Simulation summary

MnCN2 (R-3m) | r2SCAN | mean atomic volume: 11 Å^3/atom
gallium aluminum nitride (GaAl2N3) (P3m1, no. 156) | MS-PBEl | mean atomic volume: 11 Å^3/atom
Li4Zn2GeSi (P-6m2) | r2SCAN | mean atomic volume: 16 Å^3/atom
La5Se5S2 (C2/m, no. 12) | r2SCAN+rVV10 | mean atomic volume: 29 Å^3/atom